DFT results

Crystal, Space group, Theory, Permittivity at 633 nm (ε1), Permittivity at 633 nm (ε2)
Ni12Si7Y2, P-6, r²SCAN, -2.6, 15
AuInY, P63/mmc, r²SCAN, -6.6, 21
Rh3Si2Sr, Imma, r²SCAN, -0.38, 16
AuBBa2Pd6, R-3m, r²SCAN, 0.08, 22
YRh3, R-3m, r²SCAN, -12, 27
ScHfMo4, F-43m, r²SCAN, -2.8, 39
PrRuSi, P4/nmm, r²SCAN, 8.0, 14
CuLa2Pd3Zn4, P-4m2, r²SCAN, -7.7, 14
AlScY, Cmcm, r²SCAN, 2.0, 22
GaHgLi4Mg2, P-4m2, r²SCAN, -4.1, 2.9
Mg5Pd2Zn, Pbam, r²SCAN, -18, 14